First-principles data

With PET-OMat-S+D3(BJ) (machine-learned potential), we obtain for tetragonal CdZnGeS$_{4}$ [I$\bar{4}$, tetragonal] a cell volume V of 304.6 Å³ and a number of atoms in the cell of 14.
With MACE-MPA-0 (machine-learned potential), we obtain for cubic SnSi$_{3}$Ge$_{4}$ [P$\bar{4}$3m, cubic] a cell volume V of 185.6 Å³ and a number of formula units Z of 1.
Calculations on RbAgO2 [Pmmm] with r2SCAN-L yield a cell volume V (4 atoms) of 69.51 Å³.
Calculations on triclinic Ca$_{4}$GeTe$_{3}$S$_{2}$ [P1, triclinic] with PET-OMAD-S (machine-learned potential) yield a cell volume V of 272.8 Å³ and a number of atoms in the cell of 10.
Calculations on orthorhombic Zr$_{6}$MoW$_{3}$ [Amm2, orthorhombic] with PET-MAD-S 1.6 (machine-learned potential) yield a cell volume V of 398.1 Å³ and a number of formula units Z of 2.
Calculations on half-Heusler LiZnN with DFT (LDA) yield a cell volume V (12 atoms) of 110.4 Å³ and a volume per atom of 9.197 Å³.
With MACE-MPA-0 (machine-learned potential), we obtain for trigonal SnC [P3m1, trigonal] a cell volume V of 323.3 Å³ and a number of formula units Z of 10.
Calculations on Ni7AlGe2 [I4/mmm] with DFT-PBEsol yield a cell volume V (20 atoms) of 243.5 Å³ and a volume per atom of 12.18 Å³.
Calculations on Ni2TlSe2 [I4/mmm] with DFT-PBEsol yield a cell volume V of 190.9 Å³ and a number of atoms in the cell of 10.
Calculations on CsBi2ClF6 [Cmcm] with r2SCAN+rVV10 yield a cell volume V of 728.4 Å³, a number of formula units Z of 4 and a volume per atom of 18.21 Å³.
With MACE-MPA-0 (machine-learned potential), we obtain for orthorhombic Mg$_{2}$Hg$_{3}$S$_{4}$Se [Imm2, orthorhombic] a cell volume V of 526.6 Å³, a number of atoms in the cell of 20 and a volume per atom of 26.33 Å³.
With r2SCAN+SOC, we obtain for trigonal AuPd [P3m1, trigonal] a cell volume V (Z = 2) of 64.70 Å³ and a volume per atom of 16.18 Å³.